First-principles data

| compound | symmetry | case | expt. | method | remark | result |
|---|---|---|---|---|---|---|
| Gd6H2C3O | C2/m | - | - | r2SCAN | - | C 2p orbital occupancy per atom 3.2; centre of gravity of the occupied C 2p states with respect to the Fermi energy -1.76 eV; O 2p orbital occupancy per atom 4.9; centre of gravity of the occupied O 2p states with respect to the Fermi energy -4.88 eV |
| CaMg2S3 | P-3m1 | - | - | PBEsol | without LO-TO splitting | highest phonon wavenumber at q = 0 (without LO–TO splitting) 370 cm-1 |
| Cs3Hg2F9 | P-3m1 | - | - | r2SCAN | - | basal-plane hole effective mass 2.1 m0; mh* along c 15 m0 |
| Mn3B4 | Immm | at 4 GPa | - | PBEsol+DMFT | - | largest long-lived d-shell local moment in the paramagnetic state 1.459 μB; largest unscreened (instantaneous) d-shell local moment 2.328 μB; QP mass enhancement 3.774 |
| Cs4Fe2Mo2O11 | P21/m | (100) surface | - | r2SCAN | perhaps lowered by a distortion | γ_surf 0.17 J m-2 |
| CaGa4O7 | C2/c | neutral Ca vacancy, calcium-rich environment | - | r2SCAN | - | defect formation energy without geometry optimisation 12.08 eV; variation of the total magnetic moment 2 μB |
| La4IrPSe2 | P2/m | - | - | r2SCAN+rVV10 | - | ε″ (interband, 0.5 eV) 27; ε″ (interband, 0.75 eV) 8.0; ε″ (interband, 1 eV) 4.3; ε″ (interband, 1.25 eV) 2.9; ε″ (interband, 1.5 eV) 3.1; ε″ (interband, 2 eV) 3.0 |
| NbNi6Al | P4/mmm | - | - | r2SCAN | metallic, and in good metals electrons carry most of the heat | electronic heat conductivity λe at room temperature by the Wiedemann–Franz–Lorenz law 43 W/m-K; B/G 1.99; speed of longitudinal sound waves 6.51 km s⁻¹; shear-wave speed cs 3.57 km s⁻¹; mean acoustic wave velocity 3.98 km s⁻¹; Debye temperature TD 526 K; minimum lattice thermal conductivity κ_min 1.5 W/m-K |
| Hf3Rh2Pd2 | C2/m | - | - | r2SCAN | - | ε″ (interband, 0.5 eV) 50; ε″ (interband, 0.75 eV) 41; ε″ (interband, 1 eV) 33; ε″ (interband, 1.25 eV) 29; ε″ (interband, 1.5 eV) 22; ε″ (interband, 2 eV) 18 |
| GeAsTe | Pnna | - | - | r2SCAN+rVV10 | - | electron effective mass m* (in-plane) 0.72 m0; density-of-states mass of conduction electrons 0.96 m0; 300 K effective density of conduction-band states NC 2.4e+19 cm⁻³; energy separation to the next conduction band 0.05 eV; mh* 1.6 m0; hole effective mass parallel to the layers 1.8 m0 |
| ScCo2NiB | P4/mmm | - | - | r2SCAN | - | real relative permittivity (n² − k²) at 633 nm 3.9; optical dielectric constant (imaginary part, 633 nm) 23 |
| BaCaCr2O8 | P-3m1 | - | - | r2SCAN | - | shear elastic modulus 18.1 GPa; Young's modulus 48.9 GPa; Poisson's ratio 0.35; theoretical density 3.27 g/cm^3; bulk modulus (K) 55.0 GPa; Ranganathan–Ostoja-Starzewski anisotropy index 2.0 |
| Ni6As | P4/mmm | - | - | r2SCAN | - | average QTAIM charge of Ni 0.04 e; average QTAIM charge of As -0.21 e |
| tetragonal chalcocite (copper(I) sulfide) | - | F replacing S | - | r2SCAN with HSE06 band edges | further charges may be stable | (1+/1−) defect level above the top of the valence band 1.15 eV; (1+/1−) defect level below the bottom of the conduction band 0.58 eV |
| PtCu | P4/mmm | - | PtCu (rhombohedral mineral, R-3m): density 15.63 g/cm³ (calculated from X-ray cell) | r2SCAN | - | theoretical density 15.93 g/cm^3; formation energy with respect to competing phases 31 meV per atom; cohesive energy (E_coh) 4.94 eV atom⁻¹; N(EF) 0.79 per eV per atom |
| TiCoAs | Pnma | (010) face, 3.7 Å thick film | - | LDA | - | calculated Eg 0.00 eV |
| Ba2ScGaO5 | Imma | temp. 300 K | - | r2SCAN | - | intragrain lattice thermal conductivity along a for a grain size of 100 nm 3.2 W/m-K; intragranular κ_lat along the b axis (grain size 100 nm) 1.9 W/m-K; phonon thermal conductivity in the c direction inside one 100 nm grain 2.3 W/m-K |
| TiNbO4 | I4_1md | - | - | r2SCAN+U shifted to the HSE06 gap | - | refractive index at 589 nm (E ⊥ c) 2.61; refractive index nc at 589 nm 3.78 |
| Co13Ga3 | Amm2 | - | - | r2SCAN | - | mean atoms-in-molecules (AIM) basin volume for Co 11.2 Å^3; mean atoms-in-molecules (AIM) basin volume for Ga 11.8 Å^3 |
| MnCu3 | Pm-3m | - | - | r2SCAN+DMFT at 600 K with a fixed double counting | - | proportion of states on the magnetic ions at the poorer edge of the DMFT band gap, defined as 0 if the gap is absent or set by a broad band 0.00 %; DMFT average long-lived local moment per Mn atom 3.58 μB |
| melt-quenched amorphous La0.75Mg0.25O1.12N0.17 | - | - | - | r2SCAN+rVV10 | a learned potential made the glass | mass per unit volume 5.74 g/cm^3 |
| TlLaCu2Cl6 | R-3 | - | - | HSE06+BSE | doubtful | EB of the lowest-lying direct exciton 1.201 eV; lowest optically allowed excitonic transition energy 3.207 eV; strong-absorption edge at α = 10 × 10⁴ cm⁻¹ 3.182 eV; reflectance at 589 nm 10.08 %; refractive index n (λ = 589 nm) 1.930 |
| InSnF7 | P21/c | - | - | r2SCAN | - | electronic dielectric constant 2.33; ionic contribution to the dielectric constant 4.60; index of refraction (n) 1.53; birefringence δ 0.009; electronic zero-frequency reflectivity R(0) 0.043; electronic polarizability volume 8.79 Å³ per formula unit |
| Li3ScAs2 | P-3m1 | - | - | HSE06 | - | bulk modulus 62 GPa |
| Ba5Ga5Sn | P-6m2 | - | - | r2SCAN | - | average interband ε₂ between 800 and 2500 nm 20 |
| triclinic HfZrO4 (110) [baddeleyite (110)] covered by tetragonal TiAlN2 (001) [rock salt (100)] | - | - | - | r2SCAN+rVV10 | this method failed a lab check: work of separation | work of separation 1.69 J m-2 |
| Heusler Ba2HgSn | - | - | - | r2SCAN | - | energy above the convex hull 0.0 meV per atom; cohesive energy (E_coh) 2.70 eV atom⁻¹; theoretical density 6.55 g/cm^3; SOC-corrected formation energy -0.762 eV atom⁻¹ |
| Ce2GdPt3Pb3 | Amm2 | - | - | r2SCAN | - | saturation magnetisation μ_0M_s 0.51 T; P(EF) 29 % |
| W2O3(PO4)2 | Pnma | - | - | r2SCAN | - | shear elastic modulus 40.7 GPa; Young's modulus 95.2 GPa; Poisson's ratio 0.17; theoretical density 5.06 g/cm^3; bulk modulus (K) 38.4 GPa; Ranganathan–Ostoja-Starzewski anisotropy index 2.0 |
| α-Al2O3 | R-3c | interstitial Cu | - | DD-RSH-CAM | further charges may be stable | photoluminescence linewidth at room temperature for recombination of a conduction-band electron with the defect in charge state +2 0.93 eV |
| Na2RuO2Cl4 | I4/mmm | - | - | LDA | - | calculated minimum direct energy gap 1.520 eV |
| RbCdBrCl2 | P4/mmm | - | - | r2SCAN+rVV10 | - | Cl 3p orbital occupancy per atom 5.7; occupied Cl 3p band centre relative to the VBM -1.56 eV |